Simulation summary

r2SCAN with HSE06 band edges predicts that Ba vacancy in BaPd(SO4)2 (space group C2/m) (remark: further charges may be stable) has a trap level Et − Ev (−/2−) of 2.25 eV and a trap depth Ec − Et (−/2−) of 1.08 eV.